First-principles data

Formula	Space group	Case	expt.	Theory	Remark	Result
hexagonal LiYAs	P6_3/mmc	-	-	DFT (PBE)	-	average volume per atom 19.2 A^3/atom
monoclinic ZrSn2S6	C2/m	2D form, 2 monolayers	-	PBE+D3(BJ)	-	energy of cleavage 0.35 J/m²
rhombohedral Zr3CN	R-3	(0001)-oriented surface, film thickness 21.1 Å	-	DFT (PBE)	-	mean density of states in a window of roughly ±0.2 eV centred on E_F 0.687 states/eV per atom
orthorhombic ordered K0.5Li0.5YSe2	Cmcm	-	-	r2SCAN+rVV10	-	magnetic moment 0.00 μB per atom
orthorhombic NbVO5	Pmn2_1	-	-	r2SCAN+D4	-	magnetic moment 0.00 μB per atom
CrB-type NbB	Cmcm	-	-	r2SCAN+rVV10	-	formation energy from the elements -0.87 eV atom⁻¹
Pb2TeS	R-3m	+1.5% biaxial strain in the (0001) plane	-	PBE0	-	calculated direct band gap 1.670 eV
rock-salt TaC	Fm-3m	+1.6% biaxial strain in the (001) plane, other dimensions held	-	DFT (PBEsol)	without LO-TO splitting	highest Γ-point phonon frequency 565 cm⁻¹
TlPaOBr4	C2/m	-	-	hybrid DFT (HSE06)	-	calculated band gap 3.32 eV
tetragonal Er2CuO4	I4/mmm	-	-	DFT (r2SCAN)	-	formation energy from the elements -3.01 eV atom⁻¹
tetragonal ordered Rb0.5Na0.5NiF3	P4/mmm	-	-	hybrid DFT (HSE06)	-	calculated min. direct gap 6.24 eV
hcp Mg	P63/mmc	-3% biaxial strain in the (0001) plane	unstrained Mg (hcp, P63/mmc): a = 3.2 Å, density 1.738 g/cm³ (293 K)	DFT (PBEsol)	-	lattice parameter a 3.086 Å; c-axis length 5.309 Å; calculated density 1.843 g cm⁻³; ⟨d_NN⟩ 3.086 Å; shortest Mg–neighbor distance in the first coordination shell 3.086 Å; d_max from Mg to its first coordination shell 3.197 Å
monoclinic Bi5SbTe9	Cm	2D form, layer number N = 1	-	rVV10	-	energy of cleavage 0.42 J/m²
CsIn4Cl5	C2	-	-	the learned potential PET-MAD, at its own relaxed structure and not DFT's	-	average atomic volume at the MLIP-relaxed geometry 33.64 A^3/atom; MLIP formation energy of the MLIP-relaxed structure -1.202 eV atom⁻¹; energy above hull after MLIP-only relaxation 64 meV atom⁻¹
rhombohedral Ac2PI	R-3m	-	-	DFT (r2SCAN)	-	formation energy from the elements -1.56 eV atom⁻¹
NaLi2F3	I4/mmm	+1% uniaxial strain along [001]	-	HSE06@PBE	-	calculated band gap 9.46 eV
MgO (magnesium monoxide)	-	-	band gap 7.5 eV (rocksalt, direct)	GW (G0W0 from PBE)	-	calculated band gap 7.16 eV
trigonal Ca2YH2F5	P3m1	-	-	hybrid DFT (HSE06)	-	calculated band gap 3.71 eV
VMoB2	Amm2	-	-	time-dependent LDA	-	position of the main maximum of −Im(1/ε) in TD-DFT 25.2 eV
cubic RuBe	Pm-3m	-	-	r2SCAN+rVV10	-	calculated density 8.65 g cm⁻³; crystal binding energy relative to isolated atoms 5.43 eV atom⁻¹; N(E_F) 0.884 per eV per atom
rhombohedral K2Ca(CO3)2	R-3m	-	density 2.61 g/cm³ (buetschliite)	r2SCAN+rVV10	-	calculated density 2.69 g cm⁻³; E_compound − E_competing phases -18 meV atom⁻¹; crystal binding energy relative to isolated atoms 5.54 eV atom⁻¹
tetragonal RaSrI4	P4/mmm	-	-	r2SCAN+rVV10	-	formation energy from the elements -1.95 eV atom⁻¹
Rb3LuV2O8	P-3m1	-	-	r2SCAN+rVV10	-	magnetic moment 0.00 μB per atom
cubic ordered Cs0.5Rb0.5F	Fd-3m	-	-	DFT (r2SCAN)	-	calculated density 4.31 g cm⁻³; E_compound − E_competing phases 6 meV atom⁻¹; crystal binding energy relative to isolated atoms 3.65 eV atom⁻¹